Calculated properties

S₄Se₂V₂W (P3m1, trigonal)
functional: PBEsol+DMFT
maximum dynamically screened moment of a d shell in the paramagnetic state: 0.514 Bohr magnetons
largest instantaneous d-electron local moment: 1.819 Bohr magnetons
mass enhancement factor: 1.487

K2RuBr6 (Fm-3m), neutral K interstitial, 36-atom cell
functional: vdW-DF-cx
density of electronic states g(E) within roughly 0.4 eV on either side of the Fermi level: 0.477 states/eV per atom
spin polarization near the Fermi level: -67.90 %
total magnetization of the cell: 6.973 Bohr magnetons
maximum spin magnetic moment on a single atom: 1.312 Bohr magnetons

Li₂MnNiO₈Ti₂ (C2/m, monoclinic)
functional: r2SCAN+U
separation of the two highest valence bands in the VBM spin channel: 0.28 eV

Na₂Te₃Th (C2/m, monoclinic)
functional: DFT-HSE06
calculated band gap: 2.28 eV